KCu4P3 (space group No. 166) | PBEsol | wavenumber of the lowest-lying optical phonon at the Brillouin zone centre (negative if imaginary) 68.25 1/cm
TaMoRuPt (space group Ama2) | SevenNet-0 (machine-learned potential) | wavenumber of the lowest-lying optical phonon at the Brillouin zone centre (negative if imaginary) 54.89 1/cm
Ta4Nb4MnFe (space group No. 65), +1.6% [010] uniaxial strain | MACE-MPA-0 (machine-learned potential) | wavenumber of the lowest-lying optical phonon at the Brillouin zone centre (negative if imaginary) 69.00 1/cm
Cd3Zn2SeTe4 (space group No. 119) | r2SCAN | wavenumber of the lowest-lying optical phonon at the Brillouin zone centre (negative if imaginary) 29.58 1/cm
Hf5C2Ge2Sn (space group No. 160) | PBEsol | wavenumber of the lowest-lying optical phonon at the Brillouin zone centre (negative if imaginary) -43.78 1/cm
ScRh3B2 (space group No. 191), in the YRh3B2 lattice | r2SCAN (remark: doubtful) | wavenumber of the lowest-lying optical phonon at the Brillouin zone centre (negative if imaginary) -33.33 1/cm
GaS (space group No. 58) | r2SCAN+D4 | wavenumber of the lowest-lying optical phonon at the Brillouin zone centre (negative if imaginary) 65.96 1/cm | mean high-frequency relative permittivity 6.473 | long-wavelength refractive index n_∞ averaged over polarisation directions 2.544 [observed: GaS (P63/mmc): refractive index = 2.715 (at 633 nm); GaS (hexagonal, P63/mmc): electronic permittivity = 6.7 (in the basal plane)]
CdIn2SiN4 (space group I-42m), at 15 GPa | HSE06 | wavenumber of the lowest-lying optical phonon at the Brillouin zone centre (negative if imaginary) 124.6 1/cm
AlBN2 (space group No. 115), at 2.5 GPa | r2SCAN | wavenumber of the lowest-lying optical phonon at the Brillouin zone centre (negative if imaginary) 446.8 1/cm | directionally averaged lattice thermal conductivity κ_L at 300 K 108.9 W/mK | phonon thermal conductivity perpendicular to the c-axis at 300 K 117.3 W/mK | κ_L,c(300 K) 92.04 W/mK | mean κ_lat of the monoisotopic crystal at T = 300 K 111.9 W/mK
Ca4PtAg (space group No. 15) | PET-OMat-S (machine-learned potential) | wavenumber of the lowest-lying optical phonon at the Brillouin zone centre (negative if imaginary) 33.96 1/cm
NbPt (space group Pmma), +1.8% shear strain between [010] and [001] | HSE06 | wavenumber of the lowest-lying optical phonon at the Brillouin zone centre (negative if imaginary) 75.90 1/cm
Rb4Li2BiSb (space group No. 38), +1.5% [001] uniaxial strain | HSE12 | wavenumber of the lowest-lying optical phonon at the Brillouin zone centre (negative if imaginary) 42.30 1/cm
LiSi2As3 (space group No. 44) | PBEsol | wavenumber of the lowest-lying optical phonon at the Brillouin zone centre (negative if imaginary) 37.26 1/cm
CdHg4Se3Te2 (space group Imm2), -0.8% biaxial strain in the (001) plane | PBEsol | wavenumber of the lowest-lying optical phonon at the Brillouin zone centre (negative if imaginary) 15.70 1/cm
PbO2 (space group No. 141), ε_biax = +3% in the (100) plane | PET-MAD-S 1.6 (machine-learned potential) | wavenumber of the lowest-lying optical phonon at the Brillouin zone centre (negative if imaginary) 84.08 1/cm
K2InBr5 (space group C2) | PBEsol | wavenumber of the lowest-lying optical phonon at the Brillouin zone centre (negative if imaginary) 24.02 1/cm